First-principles data

MgFeRhO₄ in No. 91, at 600 K
functional: r2SCAN+U
phononic part of the thermal conductivity for heat flow along the crystallographic a axis: 14 W/mK
κph ∥ b: 14 W/mK
lattice thermal conductivity along the c axis: 15 W/mK